DFT results

HSE06 hybrid DFT gives Na₂ScO₆I in R3̄, no. 148 a unit cell volume (hexagonal axes) of 348.6 Å³, a number of atoms in the cell of 30 and a volume per atom of 11.62 Å³.

optB88-vdW gives SrNbNO2 in P4mm a cell volume V (Z = 1) of 69.82 Å³ and a volume per atom of 13.96 Å³.

SevenNet-0 (machine-learned potential) predicts that RuNi₃Si₄ in Pm, no. 6 has a volume of the unit cell (8 atoms) of 101.1 Å³ and a volume per atom of 12.64 Å³.

HSE06 hybrid DFT gives Zr₂VGa₃ in R3̄m, no. 166 a conventional cell volume (hexagonal axes) of 311.2 Å³, a number of atoms in the cell of 18 and a volume per atom of 17.29 Å³.

r2SCAN+rVV10 predicts that Li₂MgPd₃In₂ in Pm, no. 6 has a unit-cell volume of 130.4 Å³ and a number of formula units Z of 1.

r2SCAN+D3(BJ) predicts that ytterbium oxychloride (YbOCl) in R3̄m, no. 166 has a volume of the conventional unit cell (hexagonal axes, 18 atoms) of 328.7 Å³.

r2SCAN meta-GGA gives LuPtAl₂ in Cmcm, no. 63 a unit-cell volume of 290.7 Å³ and a number of formula units Z of 4.

DFT (PBEsol) gives MnFeCu₃Ni₃ in P4̄m2, no. 115 a unit-cell volume of 89.59 Å³ and a number of atoms in the cell of 8.